Computed values

PdCuCaF6 (P42nm) was studied in r2SCAN+U, where its Bader volume averaged over Ca sites equals 11.7 Å³, its Bader volume averaged over Cu sites equals 9.0 Å³, its Bader volume averaged over Pd sites equals 15.1 Å³ and its Bader volume averaged over F sites equals 14.4 Å³.
Within r2SCAN+rVV10, La6SiBi2Te3 (C2/m) is found to have a Bader volume averaged over La sites of 24.8 Å³, a Bader volume averaged over Si sites of 38.9 Å³, a Bader volume averaged over Bi sites of 45.2 Å³ and a Bader volume averaged over Te sites of 44.2 Å³.
Re3Cs3S4I4 (Fm-3m) was studied in r2SCAN+rVV10, where its Bader volume averaged over Cs sites equals 38.9 Å³, its Bader volume averaged over Re sites equals 13.6 Å³, its Bader volume averaged over S sites equals 25.3 Å³ and its Bader volume averaged over I sites equals 55.2 Å³.
Within r2SCAN+rVV10, Fe2Rb4S5 (P-1) is found to have a Bader volume averaged over Rb sites of 28.3 Å³, a Bader volume averaged over Fe sites of 11.9 Å³ and a Bader volume averaged over S sites of 34.7 Å³.